Computed values

r2SCAN predicts that La6RhGe2 in P-62m has a volume of 28.7 Å³ per atom.